Formula, Symmetry, Method, Volume per atom [Å3/atom]
Mo2P4O15, #4, r2SCAN+U, 14